Compound  Symmetry  Case  Theory  Remark  Result
CsF6Os  R-3m  +1% [1-100] uniaxial strain, lateral dimensions fixed  hybrid DFT (HSE06)  doubtful: two programs disagree under PBEsol  reciprocal of the direction-averaged inverse hole effective mass 8.671 m_e
Ac2AlCrO6  P4/mmm  -  DFT (PBEsol)  not the ground state  reciprocal of the direction-averaged inverse hole effective mass 1.699 m_e; polycrystalline shear modulus in the Voigt-Reuss-Hill approximation 124.2 GPa; E_VRH 308.4 GPa; elastic stiffness c11 368.6 GPa; elastic stiffness c12 112.5 GPa; elastic stiffness c13 116.3 GPa
La2O7Pd2  Fd-3m  -  DFT (r2SCAN)  -  reciprocal of the direction-averaged inverse hole effective mass 1.754 m_e
Ga3BN2P2  P-4m2  -  OFR2  -  reciprocal of the direction-averaged inverse hole effective mass 0.242 m_e
Cd5S3Te2  R3m  -  DFT (r2SCAN)  doubtful: the gap is so narrow that the bands may be inverted  reciprocal of the direction-averaged inverse hole effective mass 0.239 m_e
K2O4RbRe  I-4  -  DFT (r2SCAN)  doubtful  reciprocal of the direction-averaged inverse hole effective mass 5.408 m_e
K3LuTa2O8  P-3m1  -  r2SCAN+D3(BJ)-ATM  doubtful  reciprocal of the direction-averaged inverse hole effective mass 4.237 m_e
Li7O6Ta  R3  biaxial ε∥ = -0.5%, (10-10) plane  DFT (PBEsol)  -  reciprocal of the direction-averaged inverse hole effective mass 1.142 m_e; strain energy Es 0.377 meV atom⁻¹; mean in-plane normal stress in the tension-positive convention -0.946 GPa
Mg5VO6  C2/m  -  DFT (PBEsol)  doubtful  reciprocal of the direction-averaged inverse hole effective mass 4.814 m_e
AsLuNbO8Y  I-4m2  -  TASK  doubtful  reciprocal of the direction-averaged inverse hole effective mass 6.146 m_e
S4Se2Sn3  C2/m  -  rev-vdW-DF2  -  reciprocal of the direction-averaged inverse hole effective mass 0.462 m_e
Cu6TaTe8V  P-4m2  -  DFT (PBEsol)  -  reciprocal of the direction-averaged inverse hole effective mass 0.379 m_e
Ca2Ge2SeTe3  Pm  -  DFT (PBEsol)  -  reciprocal of the direction-averaged inverse hole effective mass 0.740 m_e; polycrystalline shear modulus in the Voigt-Reuss-Hill approximation 29.12 GPa; E_VRH 72.66 GPa; maximum phonon frequency at Γ (simulation cell) 214.7 1/cm; excess enthalpy over a mechanical mixture of R-3m CaGeTe2 and R-3m CaGeSe2 12.98 meV atom⁻¹; isotropic Poisson ratio (VRH) 0.247
Bi4S3SeTe2  Pm  -  r2SCAN+D3(BJ)  -  reciprocal of the direction-averaged inverse hole effective mass 0.853 m_e; maximum phonon frequency at Γ (simulation cell) 235.2 1/cm; excess enthalpy over a mechanical mixture of R-3m Bi2Se2Te and R-3m Bi2S2Te 0.505 meV atom⁻¹
Ag2GeS4Zn  Pc  -  DFT (r2SCAN)  -  reciprocal of the direction-averaged inverse hole effective mass 0.524 m_e
MgO4Sn3  I4mm  applied [110]–[001] shear of +1.2%  DFT-LDA  -  reciprocal of the direction-averaged inverse hole effective mass 0.924 m_e